Compound; Space group; Theory; Result
LuAgSi; P-62m; DFT-r2SCAN; "ρa(300 K) 100 micro-ohm cm; electrical resistivity along the c axis at room temperature 37 micro-ohm cm"
SmPd2Ge2; I4/mmm; DFT-r2SCAN; "ρa(300 K) 30 micro-ohm cm; electrical resistivity along the c axis at room temperature 12 micro-ohm cm"
Ag4CaBa; P6/mmm, No. 191; DFT-r2SCAN; "ρa(300 K) 11 micro-ohm cm; electrical resistivity along the c axis at room temperature 32 micro-ohm cm"
ZnIrNiTi; I-4m2, No. 119; DFT-r2SCAN; "ρa(300 K) 59 micro-ohm cm; electrical resistivity along the c axis at room temperature 4.7 micro-ohm cm"
La2CuSb4; P-4m2; PBEsol + spin-orbit coupling; "ρa(300 K) 18 micro-ohm cm; electrical resistivity along the c axis at room temperature 160 micro-ohm cm"
Co2EuSi2; I4/mmm, No. 139; DFT-PBEsol; "ρa(300 K) 17 micro-ohm cm; electrical resistivity along the c axis at room temperature 8.1 micro-ohm cm"
WPt; Pmma; DFT-r2SCAN; "ρa(300 K) 14 micro-ohm cm; b-axis resistivity at room temperature 12 micro-ohm cm; electrical resistivity along the c axis at room temperature 37 micro-ohm cm"
Ta2Nb3Mo2; R-3m; DFT-r2SCAN; "ρa(300 K) 16 micro-ohm cm; electrical resistivity along the c axis at room temperature 17 micro-ohm cm"
GaPdTb; Pnma, No. 62; DFT-r2SCAN; "ρa(300 K) 41 micro-ohm cm; b-axis resistivity at room temperature 41 micro-ohm cm; electrical resistivity along the c axis at room temperature 72 micro-ohm cm"
Ru4DyB4; I41/acd, No. 142; DFT-PBEsol; "ρa(300 K) 130 micro-ohm cm; electrical resistivity along the c axis at room temperature 210 micro-ohm cm"
YNiSi; Pnma; DFT-r2SCAN; "ρa(300 K) 65 micro-ohm cm; b-axis resistivity at room temperature 28 micro-ohm cm; electrical resistivity along the c axis at room temperature 54 micro-ohm cm"
Ga16Co3Y4; P4/mmm, No. 123; DFT-r2SCAN; "ρa(300 K) 19 micro-ohm cm; electrical resistivity along the c axis at room temperature 85 micro-ohm cm"